CaCuIn3 (space group I4mm) by r²SCAN -> mean Bader effective charge QB of Ca 1.41 e, mean Bader effective charge QB of Cu -0.60 e, mean Bader effective charge QB of In -0.27 e
Sr2GaGeN (space group P21/m), Li on Sr's site, site 2e at 0.2 0.25 0.97 by HSE06 -> acceptor level (0/-) above Ev 0.00 eV, acceptor level (0/-) below Ec 0.50 eV